Task: estimate the r²SCAN result for tetragonal Al₃Ga₄Sr (#123).
Answer: worst-axis ρ0λ 48.8 ×10⁻¹⁶ Ω m²

Q: What does r²SCAN give for tetragonal MnNi₂Ta (#123)?
A: The worst-axis ρ0λ is 14.3 ×10⁻¹⁶ Ω m² and the current spin polarisation P is -64 %.

Task: estimate the r2SCAN+rVV10 result for orthorhombic Ba₂GeSnTe₅ (#36).
Answer: worst-axis ρ0λ 209 ×10⁻¹⁶ Ω m²

Task: estimate the r²SCAN result for orthorhombic Rb₂S₆Ta₃ (#36).
Answer: worst-axis ρ0λ 563 ×10⁻¹⁶ Ω m²

Q: What does r²SCAN give for monoclinic AgSn₃Sr₃ (#12)?
A: The worst-axis ρ0λ is 152 ×10⁻¹⁶ Ω m².

Q: What does r2SCAN+rVV10 give for CuPdS6 (P-1)?
A: The worst-axis ρ0λ is 150 ×10⁻¹⁶ Ω m².

Task: estimate the r²SCAN result for tetragonal CInNiRh₂ (#123).
Answer: worst-axis ρ0λ 14.9 ×10⁻¹⁶ Ω m²

Q: What does r²SCAN give for triclinic S₂₄Zr₁₃ (#2)?
A: The worst-axis ρ0λ is 267 ×10⁻¹⁶ Ω m².

Q: What does r2SCAN+rVV10 give for monoclinic CuNiS₄ (#15)?
A: The worst-axis ρ0λ is 116 ×10⁻¹⁶ Ω m² and the current spin polarisation P is -17 %.

Task: estimate the r²SCAN result for hexagonal Cu₂InSc (#194).
Answer: worst-axis ρ0λ 16.1 ×10⁻¹⁶ Ω m²

Q: What does r²SCAN give for monoclinic B₄Ni₅Pr₂ (#12)?
A: The worst-axis ρ0λ is 30.6 ×10⁻¹⁶ Ω m².

Task: estimate the r²SCAN result for Zr3NiIr2GaAl2 (Amm2).
Answer: worst-axis ρ0λ 68.5 ×10⁻¹⁶ Ω m²

Task: estimate the r²SCAN result for orthorhombic AlNi₄ (#74).
Answer: worst-axis ρ0λ 17.1 ×10⁻¹⁶ Ω m² and current spin polarisation P 23 %

Task: estimate the r²SCAN result for Ta3Nb4Ni6 (R-3m).
Answer: worst-axis ρ0λ 16.1 ×10⁻¹⁶ Ω m²

Q: What does r²SCAN give for orthorhombic OOsSc₃ (#63)?
A: The worst-axis ρ0λ is 37.6 ×10⁻¹⁶ Ω m².

Q: What does r2SCAN+rVV10 give for tetragonal Ba₂Eu₂OSb₂ (#139)?
A: The worst-axis ρ0λ is 643 ×10⁻¹⁶ Ω m² and the current spin polarisation P is -54 %.

Q: What does r²SCAN give for orthorhombic CrVW (#63)?
A: The worst-axis ρ0λ is 12.1 ×10⁻¹⁶ Ω m².

Task: estimate the r²SCAN result for La2NiSi3 (P6/mmm).
Answer: worst-axis ρ0λ 22.6 ×10⁻¹⁶ Ω m²

Task: estimate the r²SCAN result for monoclinic Ba₄PtSn (#15).
Answer: worst-axis ρ0λ 80.2 ×10⁻¹⁶ Ω m² and current spin polarisation P -17 %

Q: What does r²SCAN give for orthorhombic CaIn₆Mg₅ (#71)?
A: The worst-axis ρ0λ is 12.0 ×10⁻¹⁶ Ω m².

Q: What does r²SCAN give for La2Rh2Si (C2/c)?
A: The worst-axis ρ0λ is 31.1 ×10⁻¹⁶ Ω m².

Task: estimate the r2SCAN+U result for CaLa3Mn4O12 (Pm).
Answer: worst-axis ρ0λ 38.5 ×10⁻¹⁶ Ω m² and current spin polarisation P 100 %

Task: estimate the r²SCAN result for orthorhombic SnZr₃ (#59).
Answer: worst-axis ρ0λ 22.1 ×10⁻¹⁶ Ω m²

Q: What does r²SCAN give for tetragonal Ge₂Hf₅Sn (#140)?
A: The worst-axis ρ0λ is 25.7 ×10⁻¹⁶ Ω m².

Q: What does r2SCAN+rVV10 give for tetragonal AuBa₂Bi₃Pd₄ (#115)?
A: The worst-axis ρ0λ is 41.2 ×10⁻¹⁶ Ω m².

Q: What does r²SCAN give for Sc2AgAu (P4/mmm)?
A: The worst-axis ρ0λ is 11.0 ×10⁻¹⁶ Ω m².

Q: What does r²SCAN give for monoclinic N₅Y₆ (#12)?
A: The worst-axis ρ0λ is 35.2 ×10⁻¹⁶ Ω m².

Task: estimate the r²SCAN result for Nb2BN (Cmcm).
Answer: worst-axis ρ0λ 28.3 ×10⁻¹⁶ Ω m²

Task: estimate the r²SCAN result for tetragonal Ba₅FGe₃ (#140).
Answer: worst-axis ρ0λ 108 ×10⁻¹⁶ Ω m²

Q: What does r²SCAN give for ZrIr4Zn2Ga (P4/mmm)?
A: The worst-axis ρ0λ is 19.6 ×10⁻¹⁶ Ω m².

Task: estimate the r²SCAN result for monoclinic RhRuSi₂ (#8).
Answer: worst-axis ρ0λ 31.4 ×10⁻¹⁶ Ω m²

Task: estimate the r²SCAN result for tetragonal NSc₂SnZr (#123).
Answer: worst-axis ρ0λ 13.7 ×10⁻¹⁶ Ω m²